Computed values

- AgZn2GaSe4 in I-42m, no. 121: r²SCAN+rVV10 energy of formation -0.66 eV/atom
- Ti2TaMo2 in R-3m: r²SCAN+SOC energy of formation -0.14 eV/atom
- PbH4O2Br2 in C2/m, no. 12: HSE06+BSE binding energy of the lowest direct exciton 0.961 eV, energy of the lowest bright exciton 3.759 eV, refractive index at 589 nm with excitons 2.071
- WN2 in Fd-3m, no. 227, electrons: HSE06 with spin–orbit coupling Seebeck coefficient at 900 K (doping 1e+18 per cm³) -517 μV/K, Seebeck coefficient at 900 K (doping 1e+19 per cm³) -322 μV/K, Seebeck coefficient at 900 K (doping 1e+20 per cm³) -147 μV/K
- LiSrGaN2 in P2_1/c, no. 14: a fit to the RPA's screening (on r²SCAN's bands) inverse range of the screening 1.34 Å⁻¹
- Mg2BrCl3 in R-3m, no. 166, oxygen substitutional on bromine: HSE06 transition level above valence band (+1/0) 1.07 eV, transition level below conduction band (+1/0) 5.45 eV, transition level above valence band (0/-1) 1.96 eV, transition level below conduction band (0/-1) 4.55 eV
- CsGeTaS5 in P-1, no. 2: r²SCAN+rVV10 shifted to the HSE06 gap theoretical onset above band gap 0.06 eV, onset of direct absorption at 10 per μm 2.01 eV, efficiency of an ideal solar cell 0.5 μm thick by direct absorption 26.9 %
- AmTaF7 in P2_1/m, no. 11: r2SCAN sizes of spin moments (with spin-orbit coupling, Am) 5.99 μB, net spin moment (with spin-orbit coupling) 6.85 μB per formula unit